Simulation summary

- amorphous 59SiO2·20.5Al2O3·20.5MgO: r2SCAN+rVV10 (remark: a learned potential made the glass) material density 2.671 g/cm^3, Young's modulus (Y) 97.4 GPa, ⟨CN_cation⟩ 4.26, average nearest-neighbor bond length 1.760 Å, formation energy -3.05 eV per atom
- β-Ga2O3 (space group C2/m), F on O's site next to a vacancy of Ga: HSE06 hybrid DFT (remark: v_Ga(+2) can rearrange into a lower defect; the host may rearrange around v_Ga(+2); v_Ga can rearrange into a lower defect) association energy (positive = bound) for Fermi level at the host's own trapped hole's level -0.77 eV